cubic rubidium selenide, +0.75% biaxial strain in the (001) plane
functional: PBEsol
modulus of rigidity (Hill average): 7.02 GPa
Young's modulus (Voigt–Reuss–Hill average): 18.22 GPa
strain energy: 0.328 meV/atom
average of the two in-plane principal stresses (tension taken as positive): 0.225 GPa
polycrystalline Poisson's ratio ν (Hill average): 0.297

tantalum diarsenide (space group C2/m, #12)
functional: PBEsol
modulus of rigidity (Hill average): 104.0 GPa
Young's modulus (Voigt–Reuss–Hill average): 252.6 GPa
polycrystalline Poisson's ratio ν (Hill average): 0.214
polycrystalline P-wave velocity: 5.254 km s⁻¹
transverse sound velocity v_t of the polycrystalline aggregate: 3.170 km s⁻¹
elastic Debye temperature θ_D: 400.5 K